r2SCAN meta-GGA predicts that CaGeP2S6 [Pc] has a unit cell volume of 447.6 Å³ and a number of formula units Z of 2.